DFT results

When a (1 0 1)-oriented surface of UTeSe [Pnma] (Te termination above U) is calculated with r2SCAN+rVV10, the surface energy is 0.75 J/m².
When intermetallic Nb5V [C2/m] is calculated with DFT (PBEsol), the lowest optical phonon at the zone centre (negative if imaginary) is 119.2 cm⁻¹.
We ran GLLB-SC on a sheet of ordered Hf0.25Zr0.75S2 [P2/m] (1-layer) and found that its theoretical band gap is 2.42 eV.
When a (0 1 0)-oriented surface of Sc2FeSi2 (scandium iron silicide) [C2/m] (3.9 Å slab) is calculated with r2SCAN meta-GGA, the density of states within about 0.2 eV of the Fermi level is 0.902 states/eV per atom.
We ran r2SCAN+rVV10 on KIn2GaBr4 (potassium indium gallium bromide) [P2/m] and found that its mean Bader charge (K) is 0.83 e, its mean Bader charge (In) is 0.72 e, its mean Bader charge (Ga) is 0.66 e and its mean Bader charge (Br) is -0.73 e.
When Ba2BiTaO6 [C2/m] (+1% uniaxial strain along [001]) is calculated with r2SCAN meta-GGA, the energy relative to the unstrained cell is 0.829 meV/atom and the uniaxial stress, positive in tension is 1.690 GPa.
We ran HSE06 hybrid DFT on Cl on O's site in amorphous Al2O3 (mean over sites) (remark: this method missed its lab check; a learned potential made the glass; only 2 of 6 sites gave a value) and found that its vertical level above valence band (charge 0 to +1) is 2.32 eV and its vertical level below conduction band (charge 0 to +1) is 3.06 eV.
When the (11-20) surface of Y4SnC2Bi [P-6m2] (5.4 Å film) is calculated with r2SCAN meta-GGA, the mean distance to the nearest neighbour is 2.517 Å, the distance between the film's outermost nuclei is 3.529 Å and the shortest distance between two atoms is 2.276 Å.
We ran r2SCAN+U on Mg4Mo2O9 (magnesium molybdenum oxide) [C2/c] and found that its hole mass (at 26° from a) is 11 m_e, its hole mass (along b) is 14 m_e and its hole mass (at 6° from [101]) is 24 m_e.
When intermetallic BaCaPb [Pnma] (biaxially strained by -1.5% in the (100) plane, cell otherwise fixed) is calculated with SevenNet-l3i5+D3(BJ) (machine-learned potential), the energy relative to the unstrained cell is 3.527 meV/atom and the mean in-plane stress, positive in tension is -1.020 GPa.
When Na4BaP2 (sodium barium phosphide) [R-3m] is calculated with r2SCAN+rVV10, the mean electron effective mass is 0.20 electron masses.
We ran r2SCAN meta-GGA on Sc4Rh7Ge6 [Im-3m] and found that its interband ε2 (0.5 eV) is 23, its interband ε2 (0.75 eV) is 14, its interband ε2 (1 eV) is 19, its interband ε2 (1.25 eV) is 17, its interband ε2 (1.5 eV) is 23 and its interband ε2 (2 eV) is 26.